DFT results

Task: estimate the DFT-LDA result for a (110)-oriented orthorhombic ordered InP0.5Sb0.5 surface (space group #38) (3.6 Å film).
Answer: density of states within about 0.2 eV of the Fermi energy 0.350 states/eV per atom

Task: estimate the r2SCAN meta-GGA result for cubic AuHfPdZn (space group #216).
Answer: Hf 5d orbital occupancy per atom 3.2, centre of gravity of the occupied Hf 5d states with respect to the Fermi energy -3.05 eV, Pd 4d orbital occupancy per atom 9.3, centre of gravity of the occupied Pd 4d states with respect to the Fermi energy -3.51 eV, Au 5d orbital occupancy per atom 9.5 and centre of gravity of the occupied Au 5d states with respect to the Fermi energy -5.61 eV